C<sub>12</sub>H<sub>8</sub>CdN<sub>10</sub>S<sub>2</sub> [Aea2, no. 41] by r²SCAN+rVV10 -> volume of the conventional unit cell (Z = 4) 1620 Å³, volume per atom 12.27 Å³
gallium(III) selenide [I-4m2, no. 119] by r²SCAN+rVV10 -> volume of the conventional unit cell (10 atoms) 256.0 Å³
hexabromodisilane [C2/m, no. 12] by r²SCAN+rVV10 -> volume of the conventional unit cell 528.8 Å³, number of formula units Z 4
scandium tantalate [P2<sub>1</sub>, no. 4] by r2SCAN -> volume of the conventional unit cell 130.4 Å³, number of atoms in the cell 12
YMnAlS<sub>4</sub> [Imma, no. 74] by r2SCAN -> volume of the conventional unit cell 598.6 Å³, number of formula units Z 4
MgZnO<sub>2</sub> [R3m, no. 160] by SevenNet-l3i5 (machine-learned potential) -> volume of the conventional unit cell (hexagonal axes) 148.0 Å³, number of formula units Z 3
Ba<sub>3</sub>Si<sub>2</sub>B<sub>6</sub>O<sub>16</sub> [P-1, no. 2] by r2SCAN -> volume of the conventional unit cell (Z = 1) 310.2 Å³, volume per atom 11.49 Å³
Tl<sub>4</sub>Ta<sub>2</sub>S<sub>11</sub> [P-1, no. 2] by r2SCAN -> volume of the conventional unit cell (Z = 2) 910.5 Å³
LaScPtNiZn<sub>4</sub> [Amm2, no. 38] by PBEsol -> volume of the conventional unit cell 277.9 Å³, number of formula units Z 2, volume per atom 17.37 Å³
Fe<sub>3</sub>CoMnNi [P4mm, no. 99] by MEAM (force field) -> volume of the conventional unit cell 70.29 Å³, number of formula units Z 1
potassium chlorate [R3m, no. 160] by HSE06 -> volume of the conventional unit cell (hexagonal axes) 262.0 Å³, number of formula units Z 3
CdBe<sub>2</sub>Te<sub>3</sub> [P4<sub>2</sub>/mnm, no. 136] by r²SCAN+rVV10 -> volume of the conventional unit cell (Z = 4) 651.6 Å³, volume per atom 27.15 Å³
Bi<sub>3</sub>S<sub>3</sub>O<sub>2</sub> [I4/mmm, no. 139] by HSE06+D3(BJ) -> volume of the conventional unit cell 633.2 Å³, number of atoms in the cell 32
CaZnAl3 [I4mm] by r2SCAN -> volume of the conventional unit cell 197.2 Å³, number of formula units Z 2
ordered GaP<sub>0.5</sub>As<sub>0.25</sub>Sb<sub>0.25</sub> [R3m, no. 160] by GFN1-xTB (tight binding) -> volume of the conventional unit cell (hexagonal axes) 584.6 Å³, number of atoms in the cell 24
ordered Hf<sub>0.5</sub>Ti<sub>1.5</sub>Pd [P4mm, no. 99] by PBEsol -> volume of the conventional unit cell 98.29 Å³, number of atoms in the cell 6